the Ho₃PrS₆ (100) surface (P2₁/m) (S-terminated, with Ho and S beneath, from the bulk band edges) was studied in r²SCAN (remark: 4f levels left out), where its surface electron affinity equals 4.14 eV.
The (100) surface of Ba2Cu2O5 (Pna21) (ending in O (out of BaO) over Cu, Ba (out of BaO) and O, from the bulk band edges) was studied in r²SCAN, where its surface electron affinity equals 3.48 eV.
Within HSE06, the C₂H₃ClCuN (001) surface (Pnma) (terminated by 2 H, with C beneath, from the bulk band edges) is found to have a surface electron affinity of 1.07 eV.
Within PBEsol, the (100) surface of CdSbSe2I (C2/m) (13.5 Å film) is found to have a surface electron affinity of 4.77 eV.
A freestanding sheet of MoNbS₃Se (Cm) (1 layer) was studied in TM, where its surface electron affinity equals 5.75 eV.
Within HSE06, the InBa₃Cl₃F₆ (112̄0) surface (P6₃/m) (Cl-terminated, with BaCl and BaF₂ beneath, from the bulk band edges) is found to have a surface electron affinity of 1.77 eV.
the WCaRa₂O₆ (110) surface (Fm3̄m) (9.0 Å film) was studied in r²SCAN, where its surface electron affinity equals 2.60 eV.
the magnesium aluminium oxide (112̄0) surface (P3m1) (terminated by a half layer of AlO₂, with MgAlO₂ beneath, from the bulk band edges) was studied in r²SCAN, where its surface electron affinity equals 0.98 eV.
Within HSE06, the SnNiF₆ (101̄4) surface (R3̄) (terminated by a half layer of F, with a half layer of F and NiSnF₂ beneath, from the bulk band edges) is found to have a surface electron affinity of 5.14 eV.
The (110) surface of α-P3N5 (C2/c) (ending in half a plane of P2N4 over P, from the bulk band edges) was studied in HSE06, where its surface electron affinity equals 1.90 eV.
the SnGe₂ (001) surface (Imma) (12.0 Å film, hydrogen-capped) was studied in r²SCAN, where its surface electron affinity equals 4.01 eV.
Within r²SCAN+rVV10, the Cu₂Mg₂Ca₃Sb₄ (101̄1) surface (P3̄m1) (Cu-terminated, with Sb, Ca, Mg and Sb beneath, from the bulk band edges) is found to have a surface electron affinity of 3.16 eV.